Calculated properties

Mg3TeO6 [R-3] / DFT-r2SCAN / average volume per atom 11.0 Å3/atom